Simulation summary

## NbWCo6 (space group Pmm2)
GGA-PBEsol results
cell volume: 91.40 Å³
number of formula units Z: 1

## AlBP2 (space group P3m1)
revPBE results
unit cell volume: 65.66 Å³
number of atoms in the cell: 4